[DFT-r2SCAN] LaRh2GaSi [P4/nmm]: plasma frequency = 4.05 eV, rms Fermi velocity = 4.03 ×10⁵ m/s, resistivity times mean free path = 13.0 ×10⁻¹⁶ Ω m², lowest plasma frequency = 2.88 eV, highest plasma frequency = 4.52 eV, resistivity times mean free path along best axis = 10.4 ×10⁻¹⁶ Ω m²
[DFT-r2SCAN] Ga5Al4 [I4/mmm]: plasma frequency = 10.89 eV, rms Fermi velocity = 14.3 ×10⁵ m/s, resistivity times mean free path = 6.23 ×10⁻¹⁶ Ω m², lowest plasma frequency = 10.85 eV, highest plasma frequency = 10.91 eV, resistivity times mean free path along best axis = 6.16 ×10⁻¹⁶ Ω m²
[DFT-r2SCAN] SrPd2In [R-3m]: plasma frequency = 6.10 eV, rms Fermi velocity = 8.74 ×10⁵ m/s, resistivity times mean free path = 11.9 ×10⁻¹⁶ Ω m², lowest plasma frequency = 4.01 eV, highest plasma frequency = 6.91 eV, resistivity times mean free path along best axis = 9.51 ×10⁻¹⁶ Ω m²
[DFT-r2SCAN] ScZr2TiO [P4/mmm]: plasma frequency = 2.90 eV, rms Fermi velocity = 3.20 ×10⁵ m/s, resistivity times mean free path = 19.2 ×10⁻¹⁶ Ω m², lowest plasma frequency = 2.53 eV, highest plasma frequency = 3.07 eV, resistivity times mean free path along best axis = 17.4 ×10⁻¹⁶ Ω m²
[DFT-r2SCAN] MgRhIrO6 [P-31c]: plasma frequency = 2.01 eV, rms Fermi velocity = 1.77 ×10⁵ m/s, resistivity times mean free path = 22.7 ×10⁻¹⁶ Ω m², lowest plasma frequency = 2.00 eV, highest plasma frequency = 2.04 eV, resistivity times mean free path along best axis = 22.5 ×10⁻¹⁶ Ω m²
[DFT-r2SCAN] AcOs2Si2 [I4/mmm]: plasma frequency = 3.99 eV, rms Fermi velocity = 5.97 ×10⁵ m/s, resistivity times mean free path = 19.0 ×10⁻¹⁶ Ω m², lowest plasma frequency = 3.19 eV, highest plasma frequency = 5.24 eV, resistivity times mean free path along best axis = 11.1 ×10⁻¹⁶ Ω m²
[DFT-r2SCAN] Sr8Au3In4N5 [Immm]: plasma frequency = 2.32 eV, rms Fermi velocity = 4.86 ×10⁵ m/s, resistivity times mean free path = 57.9 ×10⁻¹⁶ Ω m², lowest plasma frequency = 0.47 eV, highest plasma frequency = 3.92 eV, resistivity times mean free path along best axis = 22.4 ×10⁻¹⁶ Ω m²
[DFT-r2SCAN] Zr2TiPd4P4 [Pm]: plasma frequency = 0.95 eV, rms Fermi velocity = 2.14 ×10⁵ m/s, resistivity times mean free path = 129 ×10⁻¹⁶ Ω m², lowest plasma frequency = 0.74 eV, highest plasma frequency = 1.14 eV, resistivity times mean free path along best axis = 104 ×10⁻¹⁶ Ω m²
[DFT-r2SCAN] La2Cu3Ge5 [Ibam]: plasma frequency = 4.43 eV, rms Fermi velocity = 7.15 ×10⁵ m/s, resistivity times mean free path = 19.0 ×10⁻¹⁶ Ω m², lowest plasma frequency = 3.15 eV, highest plasma frequency = 5.00 eV, resistivity times mean free path along best axis = 15.1 ×10⁻¹⁶ Ω m²
[DFT-r2SCAN] MnPd2Pt9 [P4/mmm]: plasma frequency = 5.60 eV, rms Fermi velocity = 3.72 ×10⁵ m/s, resistivity times mean free path = 7.03 ×10⁻¹⁶ Ω m², lowest plasma frequency = 4.98 eV, highest plasma frequency = 5.89 eV, resistivity times mean free path along best axis = 6.47 ×10⁻¹⁶ Ω m²
[DFT-r2SCAN] V2FePd6 [Fmmm]: plasma frequency = 3.38 eV, rms Fermi velocity = 3.44 ×10⁵ m/s, resistivity times mean free path = 17.2 ×10⁻¹⁶ Ω m², lowest plasma frequency = 2.42 eV, highest plasma frequency = 4.14 eV, resistivity times mean free path along best axis = 12.5 ×10⁻¹⁶ Ω m²
[DFT-r2SCAN] Fe5Al4 [I4/mmm]: plasma frequency = 4.93 eV, rms Fermi velocity = 5.03 ×10⁵ m/s, resistivity times mean free path = 12.8 ×10⁻¹⁶ Ω m², lowest plasma frequency = 4.71 eV, highest plasma frequency = 5.35 eV, resistivity times mean free path along best axis = 11.2 ×10⁻¹⁶ Ω m²